First-principles data

According to HSE06, Cs2RbTlCl4 (I4/mmm) (+1% uniaxial strain along [001]) has a mean lateral strain ε_lat of -0.149 %.
According to r²SCAN, ZrIr2SiGe (I4mm) (-1.5% uniaxial strain along [001]) has a mean lateral strain ε_lat of 0.445 %.
According to r²SCAN, stannite-type Cu₂HgSnTe₄ (under uniaxial strain of +2.4% in the [001] direction) has a mean lateral strain ε_lat of -0.918 %.
At the HSE06 level, 15R-zinc(II) sulfide (under uniaxial strain of -0.75% in the [0001] direction) shows a mean lateral strain ε_lat of 0.175 %.
According to PBEsol, MnPt₇ (#139) (under uniaxial strain of +1.5% in the [110] direction) has a mean lateral strain ε_lat of -0.515 %.
At the PBEsol level, Sr₄Sb₂O (#107) (under uniaxial strain of -2% in the [001] direction) shows a mean lateral strain ε_lat of 0.463 %.
At the r²SCAN level, tetragonal silicon(IV) sulfide (#122) (under uniaxial strain of -4.5% in the [001] direction) shows a mean lateral strain ε_lat of 2.284 %.
According to r²SCAN, aluminium arsenide (AlAs) (#136) (under uniaxial strain of -2.4% in the [110] direction) has a mean lateral strain ε_lat of 0.696 %.